According to EAM (force field), Ag4Pt7 (C2/m, #12) has a cell volume per atom of 15.3 Å³ per atom. According to r2SCAN+rVV10, Cl6Na2Np (P4_2/mnm, #136) has a cell volume per atom of 27.5 Å³ per atom. At the r2SCAN meta-GGA level, As3Cu4Sr (P4/mmm, #123) shows a d_NN(Cu–As) of 2.46 Å and a d_NN(Sr–As) of 3.25 Å. At the r2SCAN meta-GGA level, Pd7Te (Fm-3m, #225) shows a N(E_F) with SOC of 1.19 per eV per atom. According to GGA-PBEsol, CuHfInNi (F-43m, #216) (-1% biaxial strain in the (001) plane) has a cell volume per atom of 15.2 Å³ per atom. According to r2SCAN meta-GGA, CoGe3Sc3 (C2/m, #12) (remark: the magnetic order is undecided) has a total magnetic moment per atom of 0.00 Bohr magnetons per atom. At the GGA-PBEsol level, GaHf4Si (I422, #97) shows a min. optical phonon freq. at Γ (imag. as negative) of 86.02 1/cm, a basal-plane resistivity due to electron-phonon scattering at 300 K of 42.20 μΩ·cm, a phonon-limited electrical resistivity ρ_c at 300 K of 17.70 μΩ·cm, an electron-phonon coupling strength λ of 0.357 and an electron mean free path λ (300 K) of 5.026 nm. According to HISS, the (100) surface of AgInBi (Immm) (8.3 Å film) (remark: doubtful: it includes the strain energy of another functional's geometry) has a γ_surf of 0.56 J/m2. According to r2SCAN meta-GGA, hexagonal MnO3Tm (P6_3cm, #185) has a Curie–Weiss temperature excluding 4f moments of -274 K. At the r2SCAN + spin-orbit coupling level, electrons in the conduction band of AgSSeY (P2_1, #4) shows a maximum PF/τ at 300 K with a Seebeck coefficient of at least 100 μV/K in magnitude of 2.7 ×10¹⁰ W/(m K² s) and a maximum PF/τ at 600 K with a Seebeck coefficient of at least 100 μV/K in magnitude of 34 ×10¹⁰ W/(m K² s). According to r2SCAN with HSE06 band edges, Sr on La's site in Ruddlesden-Popper SrLa2Al2O7 (I4/mmm) (remark: further charges may be stable) has an unpaired electron number in the q = 0 state of 1 and an unpaired electron number in the q = -1 state of 0.00. According to r2SCAN meta-GGA, BeO3Sr2 (Cmce, #64) has an EFG tensor eigenvalue V_zz for Be of 0.136 ×10²¹ V/m², an EFG asymmetry parameter η at the Be site of 0.03, a Be quadrupolar coupling constant C_Q (absolute value) of 0.174 MHz and a position of the highest-frequency peak in the beryllium NQR spectrum of 0.087 MHz. At the r2SCAN+rVV10 level, As6Ba3La2U (C2/m, #12) shows a hole effective mass at 3° from the a axis of 1.1 m_0, a hole effective mass at 3 degrees from the direction perpendicular to the ab plane of 1.4 m_0 and a m*_h,b of 1.7 m_0. At the r2SCAN meta-GGA level, CrNpS6Sr2 (P2_1/c, #14) shows a d_NN(Cr–S) of 2.41 Å, a d_NN(Np–S) of 2.58 Å and a d_NN(Sr–S) of 2.98 Å. According to r2SCAN meta-GGA, FePW (P2_1/m, #11) has a d_NN(Fe–P) of 2.16 Å and a d_NN(W–P) of 2.34 Å. At the r2SCAN meta-GGA level, Al4AuRuY2 (Amm2, #38) shows a C44 of 38.9 GPa, a C55 of 53.6 GPa and a C66 of 88.2 GPa.